Simulation summary

Ge5B2O9Te4 [P1] was studied in DFT (PBE), where its volume of the conventional unit cell equals 717.8 Å³ and its number of atoms in the cell equals 20. Within r2SCAN+U, F6HgMo [R-3, No. 148] is found to have a conventional cell volume (hexagonal axes) of 360.0 Å³, a number of formula units Z of 3 and a volume per atom of 15.00 Å³.